Computed values

With r²SCAN shifted to the HSE06 gap, we obtain for Gd2O2Se [P-3m1] a n(E ⊥ c) at 589 nm of 2.33 and a refractive index n_c at 589 nm of 2.37.

Calculations on Cu2Al2S2TeSe [P1] with LDA yield a harmonic average of the effective mass of holes over crystal directions of 0.388 mₑ and an energy of mixing ΔE_mix (reference states: CuAlSTe and CuAlSSe, both in space group Cc) of 8.365 meV atom⁻¹.

Calculations on LiFeF3 [P21/m] with r²SCAN+U yield an antiferromagnetic-to-paramagnetic transition temperature of 6.0 K, a magnetic transition temperature from mean-field theory (MFT) of 12 K and a magnon bandwidth of 2.8 meV.

With r2SCAN, we obtain for LaMg2P2 [P-3m1] an electric field gradient V_zz at La of -0.78 ×10²¹ V/m², a η of the EFG at La of 0.00, a La quadrupolar coupling magnitude of 3.89 MHz, a highest La NQR frequency of 0.834 MHz, an electric field gradient V_zz at Mg of 0.05 ×10²¹ V/m² and a η of the EFG at Mg of 0.00.

Calculations on the (10-1) surface of Ca2MnNbO6 [P21/c] (ending in 2 O over O) with r2SCAN yield a directionally averaged tensile surface stress of 1.8 N/m.

With r²SCAN shifted to the HSE06 gap, we obtain for Ag2HgO4 [I4_1/a] a refractive index n (λ → ∞) of 2.92, an electronic part of the relative permittivity (ε_el) of 8.54, an index of refraction at 589 nm of 3.37, a birefringence Δn at long wavelengths of 0.371, a refractive-index anisotropy at 589 nm of 0.526 and an optical absorption edge at 1 μm⁻¹ (direct transitions only) of 1.90 eV.

With r²SCAN+rVV10, we obtain for tetragonal ThOSe(001) with a tetragonal PbTiO3(100) overlayer a work per unit area to separate the interface into two free surfaces of 0.67 J m⁻², a shortest distance across the interface of 2.80 angstrom and an interfacial dipole shift of 0.69 eV.

With PET-OMAD-S (machine-learned potential), we obtain for Hg2Zn3S4Se [R3m] a lowest optical phonon frequency at Γ (imaginary shown as negative) of 20.97 cm-1, an average κ_L at 300 K of 1.307 W/(m K), a 300 K lattice thermal conductivity (LTC) transverse to the c axis of 1.739 W/(m K), a c-axis component of the lattice thermal conductivity tensor at 300 K of 0.444 W/(m K) and a mean κ_lat of the monoisotopic crystal at T = 300 K of 1.335 W/(m K).

With r2SCAN, we obtain for Li3FeN2 [Ia-3] a formation energy from the elements of -0.57 eV atom⁻¹.

With r²SCAN+rVV10, we obtain for Ba2GaN [Pnma] a Ba 5p electron count per atom (filled states) of 5.9, an E_F-referenced center of mass of the occupied Ba 5p partial DOS of -13.68 eV, a Ga 4s electron count per atom (filled states) of 1.5, an E_F-referenced center of mass of the occupied Ga 4s partial DOS of -5.48 eV, a Ga 4p electron count per atom (filled states) of 2.2 and an E_F-referenced center of mass of the occupied Ga 4p partial DOS of -1.47 eV.

With r2SCAN, we obtain for Mg6Ag5Au [Cmmm] a V/N of 17.9 Å³ per atom.

Calculations on MgCdO2 [I-42d] with r2SCAN yield an electron effective mass m_n* (density of states) of 0.28 mₑ, a N_C (300 K) of 3.7e+18 cm⁻³, an energy of the next conduction band above the lowest one of 4.17 eV, an effective mass (holes) of 3.2 mₑ, a m_dh* of 4.1 mₑ and a valence band effective density of states N_v at 300 K of 2.1e+20 cm⁻³.

With r²SCAN+D3(BJ), we obtain for ZrTeS4 [P2/m] a calculated min. direct gap of 1.246 eV.

Calculations on Ca2ZnN2 [I4/mmm] with a search for surface states (r²SCAN) yield a calculated extension of empty surface states into the gap from the conduction band edge of 0.00 eV, a calculated energy by which filled surface states extend into the bandgap of 0.00 eV and a calculated energy range of the band gap covered by surface states of 0.00 eV.

With r2SCAN, we obtain for a neutral tantalum monovacancy in wolframite-type GaTaO4 (under tantalum-rich conditions) an E_form of 15.38 eV.

With r2SCAN, we obtain for the (001) surface of Rh2IrGa3 [P4/mmm] (ending in half a plane of Ga over Rh, Ga and Ir) a surface energy σ of 1.51 J m⁻².